Computed values

rubidium perbromate (RbBrO4) (#62) by r²SCAN → energy above hull 253 meV/atom, cohesive energy 2.67 eV/atom, density 3.51 g/cm³; vs experiment: density 3.68 g/cm³ (298 K)
glassy LaHfBaOxNy (La:Hf:Ba = 49:26:25, O:N = 87:13) by r2SCAN+rVV10 (remark: a learned potential made the glass) → Cahill-Pohl minimum thermal conductivity at 300 K 0.62 W/(m K), Cahill-Pohl minimum thermal conductivity at high temperature 0.65 W/(m K), longitudinal speed of sound 3.98 km/s, transverse speed of sound 2.00 km/s
Ta8Ag (110) (#139) by r²SCAN → surface energy 2.31 J/m²
ScZnAl (P-6m2) by r²SCAN → bulk modulus 88 GPa